## interface of Si with Ge<sub>0.96875</sub>Si<sub>0.03125</sub>, strained to Ge (110)
HSE06 + spin-orbit coupling results
ΔE<sub>c</sub> (Ge0.96875Si0.03125 relative to Si): 0.432 eV
ΔE<sub>v</sub> (Si relative to Ge0.96875Si0.03125): -0.553 eV
calculated band gap E<sub>g</sub> of Si: 0.845 eV
calculated band gap E<sub>g</sub> of Ge0.96875Si0.03125: 0.724 eV

## interface of Mg<sub>0.4375</sub>Zn<sub>0.5625</sub>Se with Cd<sub>0.8125</sub>Zn<sub>0.1875</sub>S, strained to InP (001)
HSE06 + spin-orbit coupling results
ΔE<sub>c</sub> (Cd0.8125Zn0.1875S relative to Mg0.4375Zn0.5625Se): -0.730 eV
ΔE<sub>v</sub> (Mg0.4375Zn0.5625Se relative to Cd0.8125Zn0.1875S): 0.237 eV
calculated band gap E<sub>g</sub> of Mg0.4375Zn0.5625Se: 2.645 eV
calculated band gap E<sub>g</sub> of Cd0.8125Zn0.1875S: 2.152 eV